DFT results

At the HISS level, Pt2Mo-type VNi2 in Immm shows a conventional cell volume of 65.11 Å³ and a number of formula units Z of 2.
At the r2SCAN-L level, GaPd<sub>2</sub>Y in Fm-3m shows a conventional cell volume of 287.9 Å³ and a number of formula units Z of 4.
According to MACE-MPA-0 (machine-learned potential), monoclinic TiPbP₂O₈ in C2/m has a conventional cell volume (Z = 2) of 331.6 Å³.
At the DFT-r2SCAN level, delta-SnAu shows a conventional cell volume of 91.83 Å³ and a number of formula units Z of 2.
According to TPSS, CuCo<sub>2</sub> in P4/mmm has a conventional cell volume (3 atoms) of 39.71 Å³.
At the revPBE level, SnAlS2F in P4/mmm shows a conventional cell volume of 88.96 Å³ and a number of atoms in the cell of 5.
According to PET-OMat-S (machine-learned potential), ZrTaCr2C4 in R-3m has a conventional cell volume (hexagonal axes) of 250.7 Å³ and a number of formula units Z of 3.
At the r2SCAN+rVV10 level, InCuBiSe<sub>4</sub> in Imma shows a conventional cell volume of 703.6 Å³ and a number of atoms in the cell of 28.
At the DFT-HSE06 level, AlInBaTe<sub>4</sub> in P4/nbm shows a conventional cell volume of 530.9 Å³ and a number of atoms in the cell of 14.
According to DFT-PBEsol, YAuO in P4/nmm has a conventional cell volume (6 atoms) of 103.8 Å³ and a volume per atom of 17.30 Å³.
According to PET-MAD-S 1.6 (machine-learned potential), Bi<sub>2</sub>GaBa<sub>2</sub> in Cmc2<sub>1</sub> has a conventional cell volume (20 atoms) of 805.0 Å³.
At the DFT-r2SCAN level, In<sub>3</sub>Ni<sub>2</sub>Co<sub>2</sub>Hf in P-4m2 shows a conventional cell volume of 123.0 Å³, a number of formula units Z of 1 and a volume per atom of 15.38 Å³.
At the rVV10 level, BiLiS in P2<sub>1</sub>/m shows a conventional cell volume (Z = 2) of 151.4 Å³.
At the DFT-PBEsol level, Ti4ReCo in Cmmm shows a conventional cell volume of 174.7 Å³ and a number of atoms in the cell of 12.
According to DFT-r2SCAN, Ti8Fe6CoIr in I4/mmm (remark: doubtful) has a conventional cell volume of 427.0 Å³ and a number of formula units Z of 2.
At the DFT-PBEsol level, H<sub>4</sub>PbNCl<sub>3</sub> in R3 shows a conventional cell volume (hexagonal axes) of 511.5 Å³ and a number of formula units Z of 3.